| crystal | space group | system | functional | remark | result |
|---|---|---|---|---|---|
| CdSe | I432 | start: HSE06 | derived from G0W0@HSE06 | - | one-shot GW bandgap correction ΔEg on top of HSE06 0.68 eV |
| Hf2N2S | #164 | v_Hf, at the allowed chemical potentials that minimize its formation energy | r2SCAN with HSE06 band edges | - | E_f(q = +2, EF = E_VBM) 5.09 eV; E_f(q = -3, EF = E_VBM) 8.32 eV; E_f(q = -4, EF = E_VBM) 9.15 eV |
| Ti2AuZn3 intermetallic | #69 | - | r2SCAN meta-GGA | - | Ti 3d orbital occupancy per atom 3.1; titanium 3d band centre (filled states only, Fermi level at zero) -1.64 eV; Au 5d orbital occupancy per atom 9.6; gold 5d band centre (filled states only, Fermi level at zero) -5.39 eV; Zn 3d orbital occupancy per atom 9.9; zinc 3d band centre (filled states only, Fermi level at zero) -7.52 eV |
| ScZrP | P-62m | - | r2SCAN meta-GGA | - | Sc 3d orbital occupancy per atom 2.0; scandium 3d band centre (filled states only, Fermi level at zero) -1.71 eV; Zr 4d orbital occupancy per atom 3.2; zirconium 4d band centre (filled states only, Fermi level at zero) -1.65 eV; P 3p orbital occupancy per atom 3.8; phosphorus 3p band centre (filled states only, Fermi level at zero) -3.77 eV |
| BaNiScS3 | P-1 | - | r2SCAN shifted to the HSE06 gap | - | refractive index in the long-wavelength limit 2.71; high-frequency dielectric constant 7.34; refractive index at a wavelength of 589 nm 2.54; birefringence in the long-wavelength limit 0.470; birefringence Δn at 589 nm 1.286; photon energy hν at the 1 per micron onset of direct absorption 1.39 eV |
| BiGeTe3 | #162 | - | r2SCAN+rVV10 shifted to the HSE06 gap | - | n⊥c (λ = 589 nm) 5.43; refractive index nc at 589 nm 4.40 |
| monoclinic perovskite bismuth manganite | #15 | - | rev-vdW-DF2 | the same as without the splitting, since it is a metal in rev-vdW-DF2 | maximum Gamma-point phonon wavenumber with the LO-TO correction 520 1/cm |
| Sc3Mg2Cu3 intermetallic | #71 | - | r2SCAN meta-GGA | - | elastic constant C44 27.8 GPa; elastic constant C55 49.3 GPa; elastic constant C66 43.0 GPa |
| BaMo6Te6 | P-6 | - | r2SCAN+rVV10 | - | lightness (L*) 71; colour parameter a* 1; colour coordinate b* -4; CIE 1976 a,b chroma 4 |
| silver cobalt fluoride (Ag3CoF6) | #14 | - | r2SCAN+U | - | calculated minimum vertical gap between the valence and conduction bands 1.15 eV |
| yttrium gallium nitride (YGaN2) | #156 | (11-20) slab, d_slab = 3.5 Å | HSE06 hybrid DFT | - | ⟨dNN⟩ 1.923 Å; slab thickness d between the centres of the outermost atoms 1.996 Å; minimum atomic pair distance r_min 1.853 Å |
| (HfO2)0.497(SiO2)0.422(La2O3)0.081 glass | - | - | r2SCAN meta-GGA | a learned potential made the glass | static dielectric constant ε0 11.855 |
| sodium chromium rhodium selenide (Na3CrRh2Se6) | #12 | - | r2SCAN meta-GGA | - | energy above the convex hull 21 meV atom⁻¹; atomisation energy per atom 3.65 eV per atom; mass density 5.41 g/cm^3 |
| AlAsP (P content 87.5%)/GaP interface, (001) orientation, at the in-plane lattice constant of GaP | - | - | HSE06 + spin-orbit coupling | - | conduction band offset Ec(second layer) − Ec(first layer) 0.616 eV; valence band offset Ev(first layer) − Ev(second layer) -0.472 eV; calculated band gap Eg of the first layer 2.074 eV; calculated band gap Eg of the second layer 2.218 eV |
| amorphous Sb22Si8Te46.9Se23.1 | - | - | a learned potential | - | ρ 5.217 g/cm^3; number density 29.332 atoms/nm³; average CN 2.697 |
| (Al2O3)0.496(SiO2)0.374(Y2O3)0.13 glass | - | - | r2SCAN+rVV10 | a learned potential made the glass | ρ 3.26 g/cm^3 |
| Ca2AsF | Pmmn | - | GGA-PBEsol | - | calculated band gap Eg 0.95 eV |
| La4AgZn3 intermetallic | #123 | - | r2SCAN meta-GGA | - | spectral width of the indefinite-permittivity range 0.00 eV; avg. Im ε_inter for λ from 800 to 2500 nm 35 |
| Pd6CuAg2 intermetallic | #69 | - | r2SCAN meta-GGA | - | lightness (L*) 84; colour parameter a* 0.00; colour coordinate b* 6; CIE 1976 a,b chroma 6 |
| CdZn4Se4Te | #160 | at 1 GPa | r2SCAN meta-GGA | - | minimum optical phonon frequency ω_min at the Γ point (imaginary modes negative) 24.34 1/cm |
| cerium hafnium oxide (CeHf3O8) | #2 | free carriers (electrons) | HSE06 + spin-orbit coupling | The electrons are so heavy that they may hop rather than move in bands, which the calculation assumes | maximum power factor per unit relaxation time (PF/τ) at room temperature 0.79 ×10¹⁰ W/(m K² s); maximum power factor per unit relaxation time (PF/τ) at 600 K 0.62 ×10¹⁰ W/(m K² s); maximum power factor per unit relaxation time (PF/τ) at 900 K 0.52 ×10¹⁰ W/(m K² s) |
| Co3Cu3Sn2 intermetallic | #47 | under uniaxial strain of -1% in the [010] direction | PBEsol+DMFT | - | long-time d-shell moment in the paramagnet (maximum over sites) 0.756 μ_B; instantaneous d-shell moment (maximum over sites) 1.503 μ_B; quasiparticle mass enhancement factor m*/mb 2.091 |
| LiBO2 | Pnma | (010) surface | r2SCAN meta-GGA | - | surface energy γ 0.30 J m-2 |
| alpha-tin | - | free carriers (electrons) | HSE06 + spin-orbit coupling | - | maximum power factor per unit relaxation time (PF/τ) at room temperature 14 ×10¹⁰ W/(m K² s); maximum power factor per unit relaxation time (PF/τ) at 600 K 38 ×10¹⁰ W/(m K² s); maximum power factor per unit relaxation time (PF/τ) at 900 K 67 ×10¹⁰ W/(m K² s) |